[r2SCAN] Fe3Mn3Ge2Te2 (C2/m): net moment per formula unit = 9.12 μB
[revPBE] Al4Ni2CoRu (R-3m) (remark: another spin order may be lower): net moment per formula unit = 1.22 μB
[r2SCAN] RhCo (P-6m2): net moment per formula unit = 2.7 μB
[r2SCAN] Ca4IrN3 (P21/m): net moment per formula unit = 0.00 μB
[HISS] Rh3CoO8 (R-3m) (remark: another spin order may be lower): net moment per formula unit = 4.00 μB
[r2SCAN+rVV10] Mo3Hg2IBr7 (P-1): net moment per formula unit = 0.00 μB
[r2SCAN] SnMn2 (I4/mmm) (remark: another spin order may be lower): net moment per formula unit = 7.24 μB
[r2SCAN+rVV10] USrK2Se4 (P2/m): net moment per formula unit = 2.0 μB